DFT results

Crystal	Symmetry	Method	Result
RbZn4P3	R-3m	PBEsol	volume of the unit cell (hexagonal axes, Z = 3) 481.6 Å³; volume per atom 20.07 Å³
USbTe	P4/nmm	r2SCAN+rVV10	volume of the unit cell (Z = 2) 172.9 Å³